Ca1 O6 Ta2 (Pm-3), p-type transport / r2SCAN + SOC / 900 K Seebeck coefficient when doped to 1e+18 carriers per cubic centimeter: 864 uV/K / 900 K Seebeck coefficient when doped to 1e+19 carriers per cubic centimeter: 666 uV/K / 900 K Seebeck coefficient when doped to 1e+20 carriers per cubic centimeter: 467 uV/K / 900 K Seebeck coefficient when doped to 1e+21 carriers per cubic centimeter: 270 uV/K
Cd2 S1 Te1 (R3m), p-type transport / HSE06 + SOC / 900 K Seebeck coefficient when doped to 1e+18 carriers per cubic centimeter: 204 uV/K / 900 K Seebeck coefficient when doped to 1e+19 carriers per cubic centimeter: 358 uV/K / 900 K Seebeck coefficient when doped to 1e+20 carriers per cubic centimeter: 179 uV/K / 900 K Seebeck coefficient when doped to 1e+21 carriers per cubic centimeter: 61 uV/K
F1 O1 Sc1 (P2_1/c), p-type transport / r2SCAN + SOC / 900 K Seebeck coefficient when doped to 1e+18 carriers per cubic centimeter: 859 uV/K / 900 K Seebeck coefficient when doped to 1e+19 carriers per cubic centimeter: 661 uV/K / 900 K Seebeck coefficient when doped to 1e+20 carriers per cubic centimeter: 462 uV/K / 900 K Seebeck coefficient when doped to 1e+21 carriers per cubic centimeter: 263 uV/K
CaMoO4 (I41/amd), electrons / r2SCAN + SOC / 900 K Seebeck coefficient when doped to 1e+18 carriers per cubic centimeter: -665 uV/K / 900 K Seebeck coefficient when doped to 1e+19 carriers per cubic centimeter: -467 uV/K / 900 K Seebeck coefficient when doped to 1e+20 carriers per cubic centimeter: -272 uV/K / 900 K Seebeck coefficient when doped to 1e+21 carriers per cubic centimeter: -104 uV/K
Al1 Cu1 S1 Se1 (Cc), electrons as charge carriers / HSE06 + SOC / 900 K Seebeck coefficient when doped to 1e+18 carriers per cubic centimeter: -484 uV/K / 900 K Seebeck coefficient when doped to 1e+19 carriers per cubic centimeter: -296 uV/K / 900 K Seebeck coefficient when doped to 1e+20 carriers per cubic centimeter: -171 uV/K
Cd1 Se3 Zn2 (Cc), p-type transport / HSE06 + SOC / 900 K Seebeck coefficient when doped to 1e+18 carriers per cubic centimeter: 666 uV/K / 900 K Seebeck coefficient when doped to 1e+19 carriers per cubic centimeter: 468 uV/K / 900 K Seebeck coefficient when doped to 1e+20 carriers per cubic centimeter: 277 uV/K / 900 K Seebeck coefficient when doped to 1e+21 carriers per cubic centimeter: 120 uV/K
Li2 Se4 Sn1 Zn1 (Pc), p-type transport / HSE06 + SOC / 900 K Seebeck coefficient when doped to 1e+18 carriers per cubic centimeter: 678 uV/K / 900 K Seebeck coefficient when doped to 1e+19 carriers per cubic centimeter: 481 uV/K / 900 K Seebeck coefficient when doped to 1e+20 carriers per cubic centimeter: 287 uV/K / 900 K Seebeck coefficient when doped to 1e+21 carriers per cubic centimeter: 112 uV/K
inverse perovskite Ba3GeO (Pnma), electrons as charge carriers / HSE06 + SOC / 900 K Seebeck coefficient when doped to 1e+18 carriers per cubic centimeter: -110 uV/K / 900 K Seebeck coefficient when doped to 1e+19 carriers per cubic centimeter: -328 uV/K / 900 K Seebeck coefficient when doped to 1e+20 carriers per cubic centimeter: -210 uV/K / 900 K Seebeck coefficient when doped to 1e+21 carriers per cubic centimeter: -85 uV/K
Cs2 F7 Pa1 (C2/c), p-type transport / HSE06 + SOC (remark: The holes are so heavy that they may hop rather than move in bands, which the calculation assumes) / 900 K Seebeck coefficient when doped to 1e+18 carriers per cubic centimeter: 813 uV/K / 900 K Seebeck coefficient when doped to 1e+19 carriers per cubic centimeter: 615 uV/K / 900 K Seebeck coefficient when doped to 1e+20 carriers per cubic centimeter: 416 uV/K / 900 K Seebeck coefficient when doped to 1e+21 carriers per cubic centimeter: 216 uV/K
cubic pyrochlore Sc2Ge2O7, electrons as charge carriers / r2SCAN + SOC / 900 K Seebeck coefficient when doped to 1e+18 carriers per cubic centimeter: -859 uV/K / 900 K Seebeck coefficient when doped to 1e+19 carriers per cubic centimeter: -660 uV/K / 900 K Seebeck coefficient when doped to 1e+20 carriers per cubic centimeter: -462 uV/K / 900 K Seebeck coefficient when doped to 1e+21 carriers per cubic centimeter: -266 uV/K
PtGeS3 (C2/m), electrons / r2SCAN + SOC / 900 K Seebeck coefficient when doped to 1e+18 carriers per cubic centimeter: -540 uV/K / 900 K Seebeck coefficient when doped to 1e+19 carriers per cubic centimeter: -346 uV/K / 900 K Seebeck coefficient when doped to 1e+20 carriers per cubic centimeter: -181 uV/K / 900 K Seebeck coefficient when doped to 1e+21 carriers per cubic centimeter: -116 uV/K
rhombohedral BiAlO3 (R3c), electrons as charge carriers / r2SCAN + SOC / 900 K Seebeck coefficient when doped to 1e+18 carriers per cubic centimeter: -639 uV/K / 900 K Seebeck coefficient when doped to 1e+19 carriers per cubic centimeter: -441 uV/K / 900 K Seebeck coefficient when doped to 1e+20 carriers per cubic centimeter: -248 uV/K / 900 K Seebeck coefficient when doped to 1e+21 carriers per cubic centimeter: -92 uV/K